First-principles data

r²SCAN gives LiMgPdSn-type AlCoFeTi (at 600 K) an ω at 50% κ_ph accumulation (100 nm grains) of 201 cm^-1 and an ω at 90% κ_ph accumulation (100 nm grains) of 292 cm^-1.

r²SCAN predicts that parawollastonite (calcium metasilicate) (at 300 K) has an ω at 50% κ_ph accumulation (100 nm grains) of 76 cm^-1 and an ω at 90% κ_ph accumulation (100 nm grains) of 280 cm^-1.

r²SCAN gives MnLa₂N₃ in Immm, #71 (at 600 K) an ω at 50% κ_ph accumulation (100 nm grains) of 111 cm^-1 and an ω at 90% κ_ph accumulation (100 nm grains) of 361 cm^-1.

r2SCAN+rVV10 gives SnBa₂Te₂S₂ in P2₁/m, #11 (at 600 K) an ω at 50% κ_ph accumulation (100 nm grains) of 28 cm^-1 and an ω at 90% κ_ph accumulation (100 nm grains) of 105 cm^-1.